{"compound": "GaSeBr", "space_group": "Pmn2₁, no. 31", "method": "r2SCAN+rVV10 shifted to the HSE06 gap", "static index of refraction (electronic only)": 2.25, "high-frequency dielectric constant": 5.08, "real refractive index (589 nm)": 2.36, "static electronic birefringence": 0.041, "Δn(589 nm)": 0.062, "V-number": 15}
{"compound": "CsTlPbF₄", "space_group": "I4mm, no. 107", "method": "r2SCAN shifted to the HSE06 gap + SOC", "static index of refraction (electronic only)": 1.75, "high-frequency dielectric constant": 3.07, "real refractive index (589 nm)": 1.80, "static electronic birefringence": 0.022, "Δn(589 nm)": 0.019, "V-number": 20}